Calculated properties

[r²SCAN+rVV10 with HSE06 band edges] Ca₃AsN(110) [Pnma]/RuSb₂(010) [Pnnm] junction: VBO (film − the substrate) = 0.404 eV, CBO (film − the substrate) = 1.51 eV
[r²SCAN+rVV10 with HSE06 band edges] Pnma YAlO3(100) on Fm-3m ZrO2(110): VBO (film − the substrate) = -1.61 eV, CBO (film − the substrate) = 0.75 eV
[r²SCAN+rVV10 with HSE06 band edges] F-43m ZnTe(110) on P21/c SrNb2O6(010): VBO (film − the substrate) = 3.18 eV, CBO (film − the substrate) = 0.706 eV
[r²SCAN+rVV10 with HSE06 band edges] Na₂S(110) [Fm-3m]/InSb(110) [F-43m] junction: VBO (film − the substrate) = -2.56 eV, CBO (film − the substrate) = 0.940 eV
[r²SCAN+rVV10 with HSE06 band edges] Si₃Ge(112) [P-4m2] [diamond structure (110)]/Na₂O(110) [Fm-3m] junction: VBO (film − the substrate) = 3.46 eV, CBO (film − the substrate) = 0.690 eV
[r²SCAN+rVV10 with HSE06 band edges] SnF₄(001) [I4/mmm]/RuS₂(100) [Pa-3] junction: VBO (film − the substrate) = -4.86 eV, CBO (film − the substrate) = -1.06 eV
[r²SCAN+rVV10 with HSE06 band edges] Fm-3m Rb2S(110) on F-43m ZnSe(110): VBO (film − the substrate) = -0.49 eV, CBO (film − the substrate) = 0.13 eV
[r²SCAN+rVV10 with HSE06 band edges] Fm-3m LiI(110) on I-42d CuInS2(101): VBO (film − the substrate) = -1.39 eV, CBO (film − the substrate) = 2.38 eV
[r²SCAN+rVV10 with HSE06 band edges] KHoS₂(0001) [R-3m]/InSiTe₃(0001) [P-31m] junction (remark: 4f levels left out): VBO (film − the substrate) = 0.45 eV, CBO (film − the substrate) = 2.76 eV
[r²SCAN+rVV10 with HSE06 band edges] AlInN₂(100) [Pmc2₁] [wurtzite (11-20)]/BaWO₄(001) [I4₁/a] junction: VBO (film − the substrate) = 2.50 eV, CBO (film − the substrate) = -1.20 eV
[r²SCAN+rVV10 with HSE06 band edges] HfSe₂(0001) [P-3m1]/K₃As(0001) [P6₃/mmc] junction: VBO (film − the substrate) = -0.469 eV, CBO (film − the substrate) = -0.199 eV
[r²SCAN+rVV10 with HSE06 band edges] GaP(110) [F-43m]/LaGaO₃(001) [Pnma] junction: VBO (film − the substrate) = 3.30 eV, CBO (film − the substrate) = 0.01 eV
[r²SCAN+rVV10 with HSE06 band edges] ZnF₂(100) [P4₂/mnm]/SiGe(110) [F-43m] junction: VBO (film − the substrate) = -4.73 eV, CBO (film − the substrate) = 0.415 eV
[r²SCAN+rVV10 with HSE06 band edges] Ca₂SnO₄(101) [Pbam]/Ca₃AsN(100) [Pnma] junction: VBO (film − the substrate) = -3.61 eV, CBO (film − the substrate) = -0.76 eV
[r²SCAN+rVV10 with HSE06 band edges] MgGeAs₂(001) [I-42d]/SrTiN₂(001) [P4/nmm] junction: VBO (film − the substrate) = 0.41 eV, CBO (film − the substrate) = 0.01 eV